Computed values

Task: estimate the r²SCAN+D3(BJ) result for an isolated sheet of antimony trisulfide (Sb₂S₃) (R-3m, no. 166) (2-layer slab) (remark: doubtful).
Answer: hole mass (harmonic mean over directions) 2.514 m_e

Task: estimate the DFT-r2SCAN result for ZrLi₂Cs₂Te₄ (C2/m, no. 12).
Answer: density 4.79 g/cm³, energy above competing phases 19 meV/atom and cohesive energy 3.38 eV/atom